First-principles data

Task: estimate the DFT (r2SCAN) result for the As 3d core level of β-As2Te3 (R-3m) (reference: arsenic, in space group 166).
Answer: core-level binding energy referenced to the VBM 41.63 eV, core-level shift (CLS) -0.07 eV, initial-state shift 0.06 eV and final-state contribution to the CLS -0.13 eV

Task: estimate the rVV10 result for TaF4 (I4/mmm) (-3% biaxial strain in the (001) plane).
Answer: softest optical mode frequency at q = 0 (negative if unstable) 123.9 cm⁻¹

Task: estimate the DFT (r2SCAN) result for CrNi9Si2 (P4/mmm).
Answer: bulk modulus 226 GPa

Q: What does r²SCAN+rVV10 give for amorphous Sn70Ge30 oxide (remark: a learned potential made the glass)?
A: The harmonic specific heat at 500 K is 0.481 J/g·K and the harmonic specific heat at 600 K is 0.499 J/g·K.